Simulation summary

Crystal	Space group	Method	Remark	Result
La3Te4Br	Pnma	r2SCAN+rVV10 shifted to the HSE06 gap	-	calculated blueshift of the absorption onset from the bandgap 0.79 eV; photon energy at which the direct absorption coefficient reaches 10 μm⁻¹ 2.47 eV; absorption coefficient at 589 nm from direct transitions 6.1 per μm; theoretical maximum power conversion efficiency of a 0.5 μm thick solar cell from direct absorption 8.5 %
Tc2O3F2	P-1	r2SCAN shifted to the HSE06 gap	-	calculated blueshift of the absorption onset from the bandgap 0.24 eV; photon energy at which the direct absorption coefficient reaches 10 μm⁻¹ 2.46 eV; absorption coefficient at 589 nm from direct transitions 0.00 per μm; theoretical maximum power conversion efficiency of a 0.5 μm thick solar cell from direct absorption 13.0 %
Cs3As2Br6Cl3	P-3m1	r2SCAN+rVV10 shifted to the HSE06 gap	-	calculated blueshift of the absorption onset from the bandgap 0.05 eV; photon energy at which the direct absorption coefficient reaches 10 μm⁻¹ 3.13 eV; absorption coefficient at 589 nm from direct transitions 0.00 per μm; theoretical maximum power conversion efficiency of a 0.5 μm thick solar cell from direct absorption 7.4 %
Na2USnTe4 (sodium uranium tin telluride)	P2/m, no. 10	r2SCAN+rVV10 shifted to the HSE06 gap	-	calculated blueshift of the absorption onset from the bandgap 0.52 eV; photon energy at which the direct absorption coefficient reaches 10 μm⁻¹ 2.13 eV; absorption coefficient at 589 nm from direct transitions 9.3 per μm; theoretical maximum power conversion efficiency of a 0.5 μm thick solar cell from direct absorption 18.4 %
Na2Cu2US4 (sodium copper uranium sulfide)	C2/m, no. 12	r2SCAN shifted to the HSE06 gap	-	calculated blueshift of the absorption onset from the bandgap 0.36 eV; photon energy at which the direct absorption coefficient reaches 10 μm⁻¹ 2.47 eV; absorption coefficient at 589 nm from direct transitions 0.15 per μm; theoretical maximum power conversion efficiency of a 0.5 μm thick solar cell from direct absorption 13.2 %
chromium vanadate	Pmn21, no. 31	r2SCAN+U shifted to the HSE06 gap	-	calculated blueshift of the absorption onset from the bandgap 0.27 eV; photon energy at which the direct absorption coefficient reaches 10 μm⁻¹ 2.22 eV; absorption coefficient at 589 nm from direct transitions 1.9 per μm; theoretical maximum power conversion efficiency of a 0.5 μm thick solar cell from direct absorption 18.7 %
Ca2MgPuO6 (calcium magnesium plutonium oxide)	P21/c, no. 14	r2SCAN shifted to the HSE06 gap	-	calculated blueshift of the absorption onset from the bandgap 0.14 eV; photon energy at which the direct absorption coefficient reaches 10 μm⁻¹ 4.24 eV; absorption coefficient at 589 nm from direct transitions 0.00 per μm; theoretical maximum power conversion efficiency of a 0.5 μm thick solar cell from direct absorption 5.8 %
RbPdPSe4	I4/mcm	r2SCAN+rVV10 shifted to the HSE06 gap	-	calculated blueshift of the absorption onset from the bandgap 0.69 eV; photon energy at which the direct absorption coefficient reaches 10 μm⁻¹ 3.05 eV; absorption coefficient at 589 nm from direct transitions 0.00 per μm; theoretical maximum power conversion efficiency of a 0.5 μm thick solar cell from direct absorption 6.0 %
La2Ti2O5S2	I4/mmm	r2SCAN shifted to the HSE06 gap	-	calculated blueshift of the absorption onset from the bandgap 0.72 eV; photon energy at which the direct absorption coefficient reaches 10 μm⁻¹ 3.78 eV; absorption coefficient at 589 nm from direct transitions 0.087 per μm; theoretical maximum power conversion efficiency of a 0.5 μm thick solar cell from direct absorption 7.3 %
Sm2ThS5	Pnma	r2SCAN shifted to the HSE06 gap	4f levels left out	calculated blueshift of the absorption onset from the bandgap 0.37 eV; photon energy at which the direct absorption coefficient reaches 10 μm⁻¹ 3.61 eV; absorption coefficient at 589 nm from direct transitions 0.00 per μm; theoretical maximum power conversion efficiency of a 0.5 μm thick solar cell from direct absorption 9.5 %
Ba2InMoO6 (barium indium molybdenum oxide)	I4/mmm, no. 139	r2SCAN+U shifted to the HSE06 gap	-	calculated blueshift of the absorption onset from the bandgap 1.63 eV; photon energy at which the direct absorption coefficient reaches 10 μm⁻¹ 3.35 eV; absorption coefficient at 589 nm from direct transitions 0.42 per μm; theoretical maximum power conversion efficiency of a 0.5 μm thick solar cell from direct absorption 3.3 %
CsScTe2	R-3m	r2SCAN+rVV10 shifted to the HSE06 gap	-	calculated blueshift of the absorption onset from the bandgap 0.63 eV; photon energy at which the direct absorption coefficient reaches 10 μm⁻¹ 2.29 eV; absorption coefficient at 589 nm from direct transitions 0.00 per μm; theoretical maximum power conversion efficiency of a 0.5 μm thick solar cell from direct absorption 12.6 %
Sr2ScReO6	P21/c	r2SCAN shifted to the HSE06 gap	-	calculated blueshift of the absorption onset from the bandgap 0.03 eV; photon energy at which the direct absorption coefficient reaches 10 μm⁻¹ 1.48 eV; theoretical maximum power conversion efficiency of a 0.5 μm thick solar cell from direct absorption 31.9 %
Fr2RbNbTe4 (francium rubidium niobium telluride)	I-42m, no. 121	r2SCAN+rVV10 shifted to the HSE06 gap	-	calculated blueshift of the absorption onset from the bandgap 0.02 eV; photon energy at which the direct absorption coefficient reaches 10 μm⁻¹ 2.32 eV; absorption coefficient at 589 nm from direct transitions 5.9 per μm; theoretical maximum power conversion efficiency of a 0.5 μm thick solar cell from direct absorption 24.6 %
Li3Pb2US6 (lithium lead uranium sulfide)	C2/m, no. 12	r2SCAN shifted to the HSE06 gap	-	calculated blueshift of the absorption onset from the bandgap 0.38 eV; photon energy at which the direct absorption coefficient reaches 10 μm⁻¹ 3.06 eV; absorption coefficient at 589 nm from direct transitions 0.00 per μm; theoretical maximum power conversion efficiency of a 0.5 μm thick solar cell from direct absorption 12.5 %
C16H14FeN6S4	P-1, no. 2	r2SCAN+rVV10 shifted to the HSE06 gap	-	calculated blueshift of the absorption onset from the bandgap 1.13 eV; photon energy at which the direct absorption coefficient reaches 10 μm⁻¹ 4.63 eV; absorption coefficient at 589 nm from direct transitions 0.00 per μm; theoretical maximum power conversion efficiency of a 0.5 μm thick solar cell from direct absorption 5.5 %
BaMg2As2 (barium magnesium arsenide)	I4/mmm, no. 139	r2SCAN+rVV10 shifted to the HSE06 gap	-	calculated blueshift of the absorption onset from the bandgap 0.92 eV; photon energy at which the direct absorption coefficient reaches 10 μm⁻¹ 2.66 eV; absorption coefficient at 589 nm from direct transitions 4.1 per μm; theoretical maximum power conversion efficiency of a 0.5 μm thick solar cell from direct absorption 10.9 %
CdNi4O8 (cadmium nickel oxide)	R-3m, no. 166	r2SCAN+U shifted to the HSE06 gap	-	calculated blueshift of the absorption onset from the bandgap 0.61 eV; photon energy at which the direct absorption coefficient reaches 10 μm⁻¹ 2.97 eV; absorption coefficient at 589 nm from direct transitions 1.7 per μm; theoretical maximum power conversion efficiency of a 0.5 μm thick solar cell from direct absorption 15.3 %
BaSrMnTe3 (barium strontium manganese telluride)	Pnma, no. 62	r2SCAN+rVV10 shifted to the HSE06 gap	-	calculated blueshift of the absorption onset from the bandgap 0.34 eV; photon energy at which the direct absorption coefficient reaches 10 μm⁻¹ 2.94 eV; absorption coefficient at 589 nm from direct transitions 0.00 per μm; theoretical maximum power conversion efficiency of a 0.5 μm thick solar cell from direct absorption 11.9 %
PbSnI4 (lead tin iodide)	C2/m, no. 12	r2SCAN+rVV10 shifted to the HSE06 gap	-	calculated blueshift of the absorption onset from the bandgap 0.28 eV; photon energy at which the direct absorption coefficient reaches 10 μm⁻¹ 3.30 eV; absorption coefficient at 589 nm from direct transitions 0.00 per μm; theoretical maximum power conversion efficiency of a 0.5 μm thick solar cell from direct absorption 7.6 %
Ba4BiAsCl2	P2/m, no. 10	r2SCAN shifted to the HSE06 gap with spin–orbit coupling	-	calculated blueshift of the absorption onset from the bandgap 0.16 eV; photon energy at which the direct absorption coefficient reaches 10 μm⁻¹ 1.92 eV; absorption coefficient at 589 nm from direct transitions 14 per μm; theoretical maximum power conversion efficiency of a 0.5 μm thick solar cell from direct absorption 26.7 %
CoPTe	Pca21, no. 29	r2SCAN shifted to the HSE06 gap	-	calculated blueshift of the absorption onset from the bandgap 0.35 eV; photon energy at which the direct absorption coefficient reaches 10 μm⁻¹ 1.77 eV; absorption coefficient at 589 nm from direct transitions 33 per μm; theoretical maximum power conversion efficiency of a 0.5 μm thick solar cell from direct absorption 22.9 %
MnPtSnO6 (manganese platinum tin oxide)	P42nm, no. 102	r2SCAN+U shifted to the HSE06 gap	-	calculated blueshift of the absorption onset from the bandgap 0.22 eV; photon energy at which the direct absorption coefficient reaches 10 μm⁻¹ 2.93 eV; absorption coefficient at 589 nm from direct transitions 0.82 per μm; theoretical maximum power conversion efficiency of a 0.5 μm thick solar cell from direct absorption 16.8 %
Li4HgAs2 (lithium mercury arsenide)	R-3m, no. 166	r2SCAN shifted to the HSE06 gap	-	calculated blueshift of the absorption onset from the bandgap 1.02 eV; photon energy at which the direct absorption coefficient reaches 10 μm⁻¹ 2.63 eV; absorption coefficient at 589 nm from direct transitions 1.0 per μm; theoretical maximum power conversion efficiency of a 0.5 μm thick solar cell from direct absorption 10.0 %
SrCdSbBr	R-3m	r2SCAN+rVV10 shifted to the HSE06 gap	-	calculated blueshift of the absorption onset from the bandgap 0.58 eV; photon energy at which the direct absorption coefficient reaches 10 μm⁻¹ 2.29 eV; absorption coefficient at 589 nm from direct transitions 7.2 per μm; theoretical maximum power conversion efficiency of a 0.5 μm thick solar cell from direct absorption 17.2 %
Cs2CuSb	Cmcm	r2SCAN+rVV10 shifted to the HSE06 gap	-	calculated blueshift of the absorption onset from the bandgap 0.12 eV; photon energy at which the direct absorption coefficient reaches 10 μm⁻¹ 2.13 eV; absorption coefficient at 589 nm from direct transitions 6.1 per μm; theoretical maximum power conversion efficiency of a 0.5 μm thick solar cell from direct absorption 20.9 %
AgTaBr6	C2/m	r2SCAN+rVV10 shifted to the HSE06 gap	-	calculated blueshift of the absorption onset from the bandgap 0.51 eV; photon energy at which the direct absorption coefficient reaches 10 μm⁻¹ 2.84 eV; absorption coefficient at 589 nm from direct transitions 0.29 per μm; theoretical maximum power conversion efficiency of a 0.5 μm thick solar cell from direct absorption 14.3 %
ordered Mg0.5Cd0.5Se	I-42d, no. 122	r2SCAN+rVV10 shifted to the HSE06 gap	-	calculated blueshift of the absorption onset from the bandgap 0.03 eV; photon energy at which the direct absorption coefficient reaches 10 μm⁻¹ 3.68 eV; absorption coefficient at 589 nm from direct transitions 0.00 per μm; theoretical maximum power conversion efficiency of a 0.5 μm thick solar cell from direct absorption 10.5 %
cobalt(III) sulfate	P-1, no. 2	r2SCAN+U shifted to the HSE06 gap	-	calculated blueshift of the absorption onset from the bandgap 0.04 eV; photon energy at which the direct absorption coefficient reaches 10 μm⁻¹ 2.71 eV; absorption coefficient at 589 nm from direct transitions 0.00 per μm; theoretical maximum power conversion efficiency of a 0.5 μm thick solar cell from direct absorption 10.7 %
CaRhF6 (calcium rhodium fluoride)	C2/m, no. 12	r2SCAN shifted to the HSE06 gap	-	calculated blueshift of the absorption onset from the bandgap 0.03 eV; photon energy at which the direct absorption coefficient reaches 10 μm⁻¹ 3.56 eV; absorption coefficient at 589 nm from direct transitions 0.00 per μm; theoretical maximum power conversion efficiency of a 0.5 μm thick solar cell from direct absorption 7.4 %
RbOsHBr6	P1	r2SCAN+rVV10 shifted to the HSE06 gap	-	calculated blueshift of the absorption onset from the bandgap 0.04 eV; photon energy at which the direct absorption coefficient reaches 10 μm⁻¹ 2.37 eV; absorption coefficient at 589 nm from direct transitions 3.7 per μm; theoretical maximum power conversion efficiency of a 0.5 μm thick solar cell from direct absorption 24.1 %
Ba2Ir3O8 (barium iridium oxide)	C2/m, no. 12	r2SCAN shifted to the HSE06 gap	-	calculated blueshift of the absorption onset from the bandgap 0.00 eV; photon energy at which the direct absorption coefficient reaches 10 μm⁻¹ 1.48 eV; absorption coefficient at 589 nm from direct transitions 38 per μm; theoretical maximum power conversion efficiency of a 0.5 μm thick solar cell from direct absorption 33.4 %